Calculated properties

Within r2SCAN meta-GGA, Tl2PtS3 in P21/m is found to have a magnetic moment of 0.00 μB per formula unit. Within DFT (PBE), Ba2Mg2Ti3O10 in P4/mmm is found to have a magnetic moment per formula unit of 0.00 μB. MnFePtNi5 in Amm2 was studied in r2SCAN meta-GGA (remark: another spin order may be lower), where its total spin moment equals 10.91 μB per formula unit. Within r2SCAN+U, CsSnMoF6 in Imma is found to have a net moment of 0.00 μB/formula unit. Rb2AgBiF6 in Fm-3m was studied in r2SCAN+rVV10, where its total spin moment equals 0.00 μB per formula unit. La2CSe in R-3m was studied in r2SCAN meta-GGA, where its magnetic moment equals 0.00 μB per formula unit. Na4Mo3Te5 in P21/c was studied in r2SCAN meta-GGA, where its net magnetic moment equals 0.00 μB/formula unit. Within r2SCAN meta-GGA, YGaF6 in Fm-3m is found to have a magnetic moment per formula unit of 0.00 μB. MoFe4 in I4/m was studied in DFT-LDA, where its total spin moment per formula unit equals 8.17 μB. Within r2SCAN meta-GGA, TiVRu2 in Fm-3m is found to have a magnetic moment of 0.00 μB/formula unit. Within r2SCAN+rVV10, anti-K2NiF4-type Ca4P2O is found to have a total spin moment of 0.00 μB/formula unit. Li3Sc3Te2O12 in R3 was studied in r2SCAN+rVV10, where its net moment per formula unit equals 0.00 μB. KP8 in P1 was studied in r2SCAN meta-GGA, where its total magnetic moment equals 0.00 μB per formula unit. Within r2SCAN meta-GGA, Ca3PdSi3 in Cmcm is found to have a magnetic moment of 0.00 μB per formula unit. LiCoPO4 in Cmcm was studied in DFT (PBE), where its magnetic moment equals 0.00 μB per formula unit. Cs6SbAs in R-3m was studied in r2SCAN+rVV10, where its magnetic moment equals 0.00 μB per formula unit.